According to r²SCAN+rVV10, Bi1 Sb1 in #160 has an area-normalized exfoliation energy of 27.3 meV/Å² and an E$_{exf}$ (no vdW term) of 13.4 meV/Å². According to r²SCAN+D4, I2 La1 O2 Y1 in #99 has an area-normalized exfoliation energy of 12.1 meV/Å².